{"compound": "monoclinic gallium oxide", "system": "Zn(Ga)–C(O) complex", "method": "r2SCAN", "remark": "the host may rearrange around C_O–Zn_Ga(+5); C_O–Zn_Ga(+5) may not be converged", "metastable (5+/4+) level relative to the valence band maximum [eV]": 1.21}
{"compound": "ordered Hf0.5Zr0.5O2", "space_group": "Pc", "system": "La(Zr)–Al(Hf) complex, an ordered alloy", "method": "r2SCAN", "remark": "Al_Hf–La_Zr can rearrange into a lower defect", "metastable (-/2-) level relative to the valence band maximum [eV]": 0.67}
{"compound": "HfSiO4", "space_group": "I41/amd", "system": "N on O's site next to Y on Hf's site", "method": "HSE06", "remark": "N_O–Y_Hf(+4) may not be converged; the host may rearrange around N_O–Y_Hf(+4)", "metastable (4+/3+) level relative to the valence band maximum [eV]": 1.38, "metastable (4+/3+) level's depth below the conduction band minimum [eV]": 5.86}
{"compound": "m-zirconia", "system": "H(i)–Hf(Zr) complex", "method": "HSE06", "metastable (+/0) level relative to the valence band maximum [eV]": 5.08, "metastable (+/0) level's depth below the conduction band minimum [eV]": 0.13, "metastable (0/-) level relative to the valence band maximum [eV]": 2.91, "metastable (0/-) level's depth below the conduction band minimum [eV]": 2.29}
{"compound": "HfO2", "space_group": "Pca21", "system": "Ti on Hf's site next to interstitial H", "method": "r2SCAN", "metastable (0/-) level relative to the valence band maximum [eV]": 3.53, "metastable (-/2-) level relative to the valence band maximum [eV]": 3.46, "metastable (3-/4-) level relative to the valence band maximum [eV]": 5.08, "metastable (4-/5-) level relative to the valence band maximum [eV]": 5.07}